Simulation summary

V2B3 (010) on magnesium fluoride (100) / r2SCAN+rVV10 (remark: this method failed a lab check: work of separation) / work of separation 1.14 J/m²
yttrium nitride (100) on Ga2AsP (001) [zincblende (100)] / r2SCAN+rVV10 / work of separation 1.21 J/m² / shortest distance across 1.96 Å / interface dipole -1.90 eV
Pm-3m BaMoO3(111) on Cm AlGa3N4(010) [wurtzite (11-20)] / r2SCAN+rVV10 (remark: this method failed a lab check: work of separation) / work of separation 2.19 J/m²
iridium (111) on a wurtzite-type zinc oxide (10−10) substrate / r2SCAN+rVV10 (remark: this method failed a lab check: a work of adhesion's change between two substrates) / work of separation 1.70 J/m² / work of adhesion (at most twice the metal's surface energy) 1.70 J/m² / contact angle 115 degrees
scandium trialuminide (110) on zinc aluminum telluride (100) / r2SCAN+rVV10 (remark: this method failed a lab check: work of separation) / work of separation 0.92 J/m²
platinum (111) on zinc antimonate (100) / r2SCAN+rVV10 (remark: this method failed a lab check: work of separation) / work of separation 1.44 J/m²
ruthenium dioxide (101) on praseodymium oxyselenide (0001), fit 2 / r2SCAN+rVV10 (remark: this method failed a lab check: work of separation) / work of separation 1.45 J/m²
SrMg2Sb2 (0001) on cadmium telluride (111)B / r2SCAN+rVV10 / work of separation 0.961 J/m² / shortest distance across 2.77 Å / interface dipole -0.685 eV
strontium metaniobate (011) on barium zinc oxysulfide (010) / r2SCAN+rVV10 / work of separation 0.608 J/m² / shortest distance across 2.65 Å / interface dipole -0.965 eV
P42/mnm MoO2(101) on Pnnm RuP2(010) / r2SCAN+rVV10 (remark: this method failed a lab check: work of separation) / work of separation 2.23 J/m²
Pt2B (0001) on magnesium silicide (111) / r2SCAN+rVV10 (remark: this method failed a lab check: work of separation) / work of separation 2.32 J/m²
Fm-3m TiN(100) on P63/mmc Er(0001) / r2SCAN+rVV10 / work of separation 2.62 J/m² / shortest distance across 2.31 Å / contact potential -0.51 eV